formula, symmetry, theory, magnetic moment [μB per atom]
manganese(II) selenide, No. 164, mTASK, 0.00